1. monoclinic BaTi$_2$O$_5$(10-1)/cubic KMgF$_3$(110) interface: r2SCAN+rVV10 work of separation per unit area 1.42 J/m2, shortest interatomic distance across the interface 2.00 Å, dipole-induced potential shift at the interface -0.08 eV
2. AlTaGe (space group #129): PBEsol mean atomic volume 17.3 Å^3/atom
3. Ti$_3$SiN(010) slab (space group #63), outermost layer a half layer of Si, subsurface a half layer of Si and 2 Ti: r2SCAN outward displacement of the outermost Si atoms relative to the slab centre -0.10 Å
4. C$_4$H$_{20}$B$_4$Cl$_2$N$_2$O$_6$ (space group #2), 3 GPa: HISS+SOC theoretical band gap E$_g$ 5.99 eV
5. Sr3P6O6N8 (space group P-3), holes: r2SCAN with spin–orbit coupling (S²σ/τ)_max at T = 300 K 9.4 ×10¹⁰ W/(m K² s), (S²σ/τ)_max at T = 600 K 17 ×10¹⁰ W/(m K² s), (S²σ/τ)_max at T = 900 K 23 ×10¹⁰ W/(m K² s)
6. Ag1 Cd1 Cl6 Sc1 (space group No. 163): HSE06 theoretical band gap E$_g$ 4.33 eV
7. V$_5$Au (space group #65): HISS mean density of states in a window of roughly ±0.2 eV centred on E$_F$ 0.484 states/eV per atom, polycrystalline shear modulus in the Voigt-Reuss-Hill approximation 71.82 GPa, Hill-averaged Young's modulus 193.8 GPa, Voigt-Reuss-Hill Poisson ratio ν$_{VRH}$ 0.349, longitudinal sound velocity v$_l$ (polycrystalline) 5.794 km/s, S-wave velocity of the polycrystalline material 2.788 km/s
8. BiGaO$_2$S (space group #99): BEEF-vdW harmonic mean of the directional hole effective masses 0.842 m_e, polycrystalline shear modulus in the Voigt-Reuss-Hill approximation 38.47 GPa, Hill-averaged Young's modulus 101.0 GPa, elastic stiffness coefficient c$_{11}$ 151.6 GPa, elastic stiffness coefficient c$_{12}$ 101.7 GPa